## InCrS3 (space group Cmc21)
r2SCAN+rVV10 results
layer spacing in the crystal: 8.92 Å
shortest contact between layers: 3.64 Å